First-principles data

Task: estimate the r²SCAN+U+rVV10 shifted to the HSE06 gap result for V$_{2}$TlNaCl$_{8}$ in R$\bar{3}$.
Answer: onset of direct absorption at 1 per μm 3.52 eV, theoretical onset above band gap 0.06 eV, onset of direct absorption at 10 per μm 3.66 eV, direct absorption at 589 nm 0.00 per μm and efficiency of an ideal solar cell 0.5 μm thick by direct absorption 1.2 %

Q: What does r²SCAN shifted to the HSE06 gap give for HgGeF6 in R-3?
A: The onset of direct absorption at 1 per μm is 5.65 eV, the theoretical onset above band gap is 0.74 eV, the onset of direct absorption at 10 per μm is 6.32 eV, the direct absorption at 589 nm is 0.00 per μm and the efficiency of an ideal solar cell 0.5 μm thick by direct absorption is 0.0 %.

Task: estimate the r²SCAN shifted to the HSE06 gap result for Mg$_{14}$CuCaO$_{16}$ in Pmmm.
Answer: onset of direct absorption at 1 per μm 3.44 eV, theoretical onset above band gap 0.03 eV, onset of direct absorption at 10 per μm 3.52 eV, direct absorption at 589 nm 0.00 per μm and efficiency of an ideal solar cell 0.5 μm thick by direct absorption 0.9 %

Q: What does r²SCAN shifted to the HSE06 gap with spin–orbit coupling give for PN4H8At in P4/nbm?
A: The onset of direct absorption at 1 per μm is 3.96 eV, the theoretical onset above band gap is 0.09 eV, the onset of direct absorption at 10 per μm is 5.14 eV, the direct absorption at 589 nm is 0.00 per μm and the efficiency of an ideal solar cell 0.5 μm thick by direct absorption is 0.1 %.

Task: estimate the r²SCAN+rVV10 shifted to the HSE06 gap result for Sn$_{2}$GaRbF$_{8}$ in P$\bar{1}$.
Answer: onset of direct absorption at 1 per μm 5.11 eV, theoretical onset above band gap 0.72 eV, onset of direct absorption at 10 per μm 5.52 eV, direct absorption at 589 nm 0.00 per μm and efficiency of an ideal solar cell 0.5 μm thick by direct absorption 0.0 %

Task: estimate the r²SCAN+rVV10 shifted to the HSE06 gap result for C$_{11}$H$_{5}$F$_{4}$NO in P$\bar{1}$.
Answer: onset of direct absorption at 1 per μm 3.47 eV, theoretical onset above band gap 0.02 eV, onset of direct absorption at 10 per μm 3.52 eV, direct absorption at 589 nm 0.00 per μm and efficiency of an ideal solar cell 0.5 μm thick by direct absorption 1.4 %

Q: What does r²SCAN shifted to the HSE06 gap give for Ba3WO5Cl2 in Cmcm?
A: The onset of direct absorption at 1 per μm is 5.65 eV, the theoretical onset above band gap is 0.51 eV, the onset of direct absorption at 10 per μm is 5.75 eV, the direct absorption at 589 nm is 0.00 per μm and the efficiency of an ideal solar cell 0.5 μm thick by direct absorption is 0.0 %.

Task: estimate the r²SCAN shifted to the HSE06 gap with spin–orbit coupling result for ZnAg$_{2}$I$_{4}$ in Pmn2$_{1}$.
Answer: onset of direct absorption at 1 per μm 3.04 eV, theoretical onset above band gap 0.07 eV, onset of direct absorption at 10 per μm 4.19 eV, direct absorption at 589 nm 0.00 per μm and efficiency of an ideal solar cell 0.5 μm thick by direct absorption 4.2 %

Task: estimate the r²SCAN shifted to the HSE06 gap result for WBaTeO$_{5}$F$_{2}$ in P2$_{1}$/c.
Answer: onset of direct absorption at 1 per μm 4.76 eV, theoretical onset above band gap 0.21 eV, onset of direct absorption at 10 per μm 4.93 eV, direct absorption at 589 nm 0.00 per μm and efficiency of an ideal solar cell 0.5 μm thick by direct absorption 0.0 %

Q: What does r²SCAN+U shifted to the HSE06 gap give for LiMnF$_{4}$·H$_{2}$O in Pnma?
A: The onset of direct absorption at 1 per μm is 3.79 eV, the theoretical onset above band gap is 0.09 eV, the onset of direct absorption at 10 per μm is 3.84 eV, the direct absorption at 589 nm is 0.00 per μm and the efficiency of an ideal solar cell 0.5 μm thick by direct absorption is 0.3 %.

Q: What does r²SCAN+rVV10 shifted to the HSE06 gap give for C$_{3}$H$_{8}$CuN$_{2}$O$_{4}$ in P2$_{1}$/c?
A: The onset of direct absorption at 1 per μm is 4.05 eV, the theoretical onset above band gap is 0.00 eV, the onset of direct absorption at 10 per μm is 4.08 eV, the direct absorption at 589 nm is 0.00 per μm and the efficiency of an ideal solar cell 0.5 μm thick by direct absorption is 0.0 %.

Q: What does r²SCAN shifted to the HSE06 gap give for VSrNaO$_{4}$ in P2$_{1}$/c?
A: The onset of direct absorption at 1 per μm is 5.46 eV, the theoretical onset above band gap is 0.01 eV, the onset of direct absorption at 10 per μm is 5.60 eV, the direct absorption at 589 nm is 0.00 per μm and the efficiency of an ideal solar cell 0.5 μm thick by direct absorption is 0.0 %.

Q: What does r²SCAN+rVV10 shifted to the HSE06 gap give for C14H10CuN2O8 in P-1?
A: The onset of direct absorption at 1 per μm is 3.78 eV, the theoretical onset above band gap is 0.75 eV, the onset of direct absorption at 10 per μm is 4.84 eV, the direct absorption at 589 nm is 0.00 per μm and the efficiency of an ideal solar cell 0.5 μm thick by direct absorption is 0.7 %.

Task: estimate the r²SCAN shifted to the HSE06 gap result for Pa$_{2}$MnCuO$_{8}$ in P1.
Answer: onset of direct absorption at 1 per μm 2.94 eV, theoretical onset above band gap 0.16 eV, onset of direct absorption at 10 per μm 3.33 eV, direct absorption at 589 nm 0.00 per μm and efficiency of an ideal solar cell 0.5 μm thick by direct absorption 4.9 %

Q: What does r²SCAN shifted to the HSE06 gap give for MoBa$_{2}$O$_{5}$ in I4mm?
A: The onset of direct absorption at 1 per μm is 4.66 eV, the theoretical onset above band gap is 0.17 eV, the onset of direct absorption at 10 per μm is 5.03 eV, the direct absorption at 589 nm is 0.00 per μm and the efficiency of an ideal solar cell 0.5 μm thick by direct absorption is 0.0 %.

Q: What does r²SCAN shifted to the HSE06 gap give for RbZnSO$_{4}$Cl in P2$_{1}$/c?
A: The onset of direct absorption at 1 per μm is 6.74 eV, the theoretical onset above band gap is 0.17 eV, the onset of direct absorption at 10 per μm is 7.70 eV, the direct absorption at 589 nm is 0.00 per μm and the efficiency of an ideal solar cell 0.5 μm thick by direct absorption is 0.0 %.